Calculated properties

Calculations on O6 Ta2 V1(110) surface in P42/mnm (terminated by 2 O, with O beneath, from the bulk band edges) with r2SCAN+U yield a surface electron affinity of 4.43 eV.